Computed values

crystal & symmetry & case & functional & remark & result & observed \\
\hline
AlB2-type ScB$_2$ & - & - & DFT (PBEsol) & - & ab-plane ρ × λ 9.071 10⁻¹⁶ Ω m²; c-axis resistivity–mean free path product 10.87 10⁻¹⁶ Ω m² & - \\
monoclinic BaMnIrO$_6$ (barium manganese iridium oxide) & Cm, no. 8 & - & the learned potential PET-OMATPES, at its own relaxed structure and not DFT's & - & equilibrium volume predicted by a machine-learned interatomic potential 13.49 Å^3/atom; MLIP formation energy (MLIP-relaxed structures) -1.697 eV atom⁻¹; machine-learned force field energy above the hull of competing phases at MLFF-optimised geometries 58 meV/atom & - \\
hexagonal V$_3$Os$_5$Si (vanadium osmium silicide) & P$\bar{6}$, no. 174 & - & r2SCAN meta-GGA & - & maximum local magnetic moment 0.45 μ_B; volume magnetization μ$_{0M}$ 0.07 T; magnitude of the spin polarization at the Fermi level 2 %; energetic preference for ferromagnetism over the lowest-lying alternative ordering 7 meV per magnetic atom & - \\
3R-MoS$_2$ & R3m, no. 160 & - & LDA (VWN) & - & effective mass of electrons 0.60 m_0 & MoS2 (P63/mmc): electron mass 0.85 m_e (approximate, electron-doped surface layer, density of order 1e13 cm-2, ARPES) \\
trigonal NaLiHgS$_2$ (sodium lithium mercury sulfide) & P3m1, no. 156 & - & r2SCAN meta-GGA & - & crystal density 4.72 g cm⁻³ & - \\
CaMg2Ir4Ge2 & I4/mmm & - & r2SCAN meta-GGA & - & crystal density 11.08 g cm⁻³; E$_{coh}$ per atom 5.17 eV atom⁻¹; electronic DOS g(E$_F$) 0.41 per eV per atom & - \\
monoclinic CdSbS$_2$Br & C2/m, no. 12 & - & r²SCAN+D4, averaged at 300 K & - & average hole effective mass 1.37 m_0 & - \\
zinc-blende GaSb & F-43m & - & r²SCAN+rVV10 & - & formation enthalpy -0.21 eV atom⁻¹ & formation enthalpy -44 kJ/mol (zincblende, 298 K) \\
BaSrO2 & Fd-3m & - & HSE06 hybrid DFT & - & computed lowest direct bandgap 3.87 eV; crystal density 5.60 g cm⁻³; signed distance to the hull of all other phases (positive above) 23 meV/atom & - \\
trigonal ordered AlSe$_{0.75}$S$_{0.25}$ & P3m1, no. 156 & - & HSE06@PBE & - & computed energy gap 1.94 eV & - \\
layered α-LiAlO$_2$ & - & - & DFT (PBEsol) & without LO-TO splitting & ω$_{max}$(Γ) 714 cm-1 & - \\
rhombohedral RbBaF$_3$ (rubidium barium fluoride) & R$\bar{3}$, no. 148 & - & r2SCAN meta-GGA & - & V/N 23.9 Å^3/atom & - \\
In2GaAlN4 & P3m1 & (11-20) surface, 8.4 Å film & DFT (PBE) & - & surface electron affinity (EA) 4.52 eV & - \\
trigonal LiPbLaHf$_3$O$_9$ & P3m1, no. 156 & - & DFT (PBE) & - & m$_h$* (harmonic average over directions) 1.642 m_0 & - \\
rhombohedral Cd$_3$Hg$_2$S$_3$Se$_2$ & R3m, no. 160 & under biaxial strain of -0.5% in the (0001) plane & Stillinger-Weber (force field) & - & E$_{strain}$ 0.480 meV/atom; half-trace of the in-plane stress tensor (compression negative) -0.588 GPa & - \\
tetragonal CsCuHg$_2$Se$_3$ (cesium copper mercury selenide) & P4$_2$/mmc, no. 131 & - & a learned potential, on a structure that the potential relaxed and DFT didn't & - & MLIP-relaxed volume (no DFT relaxation) 28.04 Å^3/atom; formation energy from a machine-learning potential on its own relaxed structure without DFT relaxation -0.541 eV atom⁻¹; ML-potential decomposition energy (negative if stable, structure relaxed by the potential and not by DFT) 41 meV/atom & - \\
beta-Sn & I4$_1$/amd, no. 141 & (001) in-plane biaxial strain of +2.4%, no out-of-plane cell relaxation & PET-OMAD-S (machine-learned potential) & - & E$_{strain}$ 11.28 meV/atom; half-trace of the in-plane stress tensor (compression negative) 2.714 GPa & - \\
trigonal VBr$_2$ (vanadium bromide) & P$\bar{3}$m1, no. 164 & - & r²SCAN+U+rVV10 & - & crystal density 4.56 g cm⁻³; signed distance to the hull of all other phases (positive above) -220 meV/atom & density 4.58 g/cm³ (hexagonal) \\
orthorhombic Na$_6$Te$_5$ (sodium telluride) & Imm2, no. 44 & - & r2SCAN meta-GGA & - & computed lowest direct bandgap 0.66 eV & - \\
Na5GdO4 & Pmmn & - & r2SCAN meta-GGA & - & crystal density 3.45 g cm⁻³; signed distance to the hull of all other phases (positive above) 73 meV/atom; E$_{coh}$ per atom 4.00 eV atom⁻¹ & - \\
TiTa2O7 & I-4m2 & (100) surface & band alignment in G0W0 (on r²SCAN's bands) & - & E$_{vac}$ − E$_{VBM}$ at the G0W0 level 7.99 eV; surface one-shot GW electron affinity at the most stable facet 4.67 eV & - \\
tetragonal NiSiP$_2$ & P$\bar{4}$m2, no. 115 & - & r2SCAN meta-GGA & - & G 46.8 GPa; E 124 GPa & - \\
MgZnCl4 & P2/m & sheet, 2 layers & PET-MAD-S 1.6+D3(BJ) (machine-learned potential) & - & cleaving energy 0.24 J/m² & - \\
tetragonal Ba$_3$Zr$_2$SnO$_9$ (barium zirconium tin oxide) & P4/mmm, no. 123 & - & DFT (PBE) & - & crystal density 6.312 g cm⁻³; mean nearest-neighbour distance 2.276 angstrom; lattice constant a 4.229 angstrom; cell length c 12.61 angstrom; mean distance d$_{avg}$ of the 5 nearest atoms from the Zr site 2.114 angstrom & - \\
orthorhombic PtPoO$_4$ & Pbcn, no. 60 & - & r²SCAN+rVV10 & - & crystal density 10.52 g cm⁻³; signed distance to the hull of all other phases (positive above) 42 meV/atom; E$_{coh}$ per atom 4.20 eV atom⁻¹ & - \\
cubic YbGeTe$_2$ & Fd$\bar{3}$m, no. 227 & - & r²SCAN+rVV10 & - & net magnetization 0.00 μB per atom & - \\
trigonal CaBeAsH & P3m1, no. 156 & - & r²SCAN+rVV10 & - & computed lowest direct bandgap 2.51 eV & - \\
FePdOCl3 & Pmn21 & - & r²SCAN+U+rVV10 & - & crystal density 4.02 g cm⁻³; signed distance to the hull of all other phases (positive above) 21 meV/atom & - \\
hexagonal Mn$_3$Cu$_3$SiAs$_2$ & P$\bar{6}$2m, no. 189 & - & r2SCAN meta-GGA & - & crystal density 6.82 g cm⁻³; signed distance to the hull of all other phases (positive above) 57 meV/atom; E$_{coh}$ per atom 3.76 eV atom⁻¹; electronic DOS g(E$_F$) 0.25 per eV per atom & - \\
hexagonal Ba$_3$Ga$_2$Al$_3$ intermetallic & P6$_3$/mmc, no. 194 & - & r²SCAN+rVV10 & - & crystal density 4.73 g cm⁻³; signed distance to the hull of all other phases (positive above) -13 meV/atom; E$_{coh}$ per atom 3.44 eV atom⁻¹; electronic DOS g(E$_F$) 0.44 per eV per atom & - \\
tetragonal Nb$_3$Ga$_2$ intermetallic & P4/mbm, no. 127 & - & r²SCAN, for the best-conducting or the mean polarisation & - & lowest plasmon excitation energy (polarization-averaged or polarized along the best-conducting direction) 19.08 eV & - \\
tetragonal KYTa$_2$O$_7$ (potassium yttrium tantalum oxide) & I$\bar{4}$m2, no. 119 & - & HSE06 hybrid DFT & - & formation enthalpy -3.04 eV atom⁻¹ & - \\